Computed values

VFe3 (space group Pm-3m) | r2SCAN (remark: doubtful) | formation energy 0.0 eV/atom
Ga₂Al₂Se₃Te₃ (space group P2/m, monoclinic) | r2SCAN+D3(BJ) | formation energy -0.5 eV/atom
Cu₈Co (space group I4/mmm, tetragonal) | r2SCAN (remark: doubtful: it includes the strain energy of another functional's geometry) | formation energy 0.1 eV/atom
BiSeO (space group I4/mmm) | HSE06 (remark: doubtful: it includes the strain energy of another functional's geometry) | formation energy -0.7 eV/atom
BiSiTe3 (space group R-3) | r2SCAN+rVV10 | formation energy -0.2 eV/atom
Cu₂Pt₈Ni (space group C2/m, monoclinic) | r2SCAN | formation energy -0.1 eV/atom
Ti₂Al₂O₇ (space group C2/m, monoclinic) | LDA (remark: doubtful: it includes the strain energy of another functional's geometry) | formation energy -3.3 eV/atom
In₃MgY₅ (space group P6₃/mcm, hexagonal) | r2SCAN | formation energy -0.5 eV/atom